DFT-r2SCAN run on TiZn13 (space group C2/m) finished: hull distance = 66 meV atom⁻¹, atomization energy per atom = 1.72 eV/atom, density of states at the Fermi energy = 0.32 per eV per atom, bare Sommerfeld coefficient = 10.6 mJ/(mol K²), density = 7.07 g/cm3
DFT-r2SCAN run on tetragonal WMnRh2 (space group I4/mmm) finished: hull distance = 70 meV atom⁻¹, atomization energy per atom = 5.76 eV/atom, density of states at the Fermi energy = 0.51 per eV per atom, bare Sommerfeld coefficient = 4.80 mJ/(mol K²), density = 13.09 g/cm3, E_form (SOC) = -0.234 eV/atom
DFT-r2SCAN run on monoclinic Cu2AlSeS2 (space group Cc) finished: hull distance = 34 meV atom⁻¹, atomization energy per atom = 3.98 eV/atom, density of states at the Fermi energy = 0.55 per eV per atom, bare Sommerfeld coefficient = 7.74 mJ/(mol K²), density = 4.31 g/cm3
DFT-r2SCAN run on tetragonal ordered SrPd2Sn1.5Si0.5 (space group P-4m2) finished: hull distance = 57 meV atom⁻¹, atomization energy per atom = 4.14 eV/atom, density of states at the Fermi energy = 0.45 per eV per atom, bare Sommerfeld coefficient = 5.30 mJ/(mol K²), density = 7.37 g/cm3, E_form (SOC) = -0.693 eV/atom
DFT-r2SCAN run on orthorhombic YCoSi3 (space group Cmmm) finished: hull distance = 9 meV atom⁻¹, atomization energy per atom = 5.19 eV/atom, density of states at the Fermi energy = 0.51 per eV per atom, bare Sommerfeld coefficient = 5.95 mJ/(mol K²), density = 4.74 g/cm3
DFT-r2SCAN run on orthorhombic YAl (space group Cmcm) finished: hull distance = 9 meV atom⁻¹, atomization energy per atom = 4.33 eV/atom, density of states at the Fermi energy = 0.56 per eV per atom, bare Sommerfeld coefficient = 2.66 mJ/(mol K²), density = 4.09 g/cm3
DFT-r2SCAN run on BaCaAu2As2 (space group P-3m1) finished: hull distance = 0.0 meV atom⁻¹, atomization energy per atom = 3.83 eV/atom, density of states at the Fermi energy = 0.04 per eV per atom, bare Sommerfeld coefficient = 0.48 mJ/(mol K²), density = 8.06 g/cm3, E_form (SOC) = -1.048 eV/atom
DFT-r2SCAN run on orthorhombic Y2Ni2Pt (space group Immm) finished: hull distance = 83 meV atom⁻¹, atomization energy per atom = 5.33 eV/atom, density of states at the Fermi energy = 0.93 per eV per atom, bare Sommerfeld coefficient = 11.00 mJ/(mol K²), density = 8.98 g/cm3, E_form (SOC) = -0.679 eV/atom